DFT results

DFT (r2SCAN) run on sodium strontium niobium oxide NaSr3NbO6 [R-3c] finished: mean longitudinal optical phonon energy = 67 meV
r2SCAN+rVV10 and r2SCAN run on Ag2CdSiTe4 [I-42m] finished: mean longitudinal optical phonon energy = 19 meV
r2SCAN+rVV10 and r2SCAN run on InAlAs2 [R3m] finished: mean longitudinal optical phonon energy = 34 meV
DFT (r2SCAN) run on Hg2P3Cl [C2/c] finished: mean longitudinal optical phonon energy = 16 meV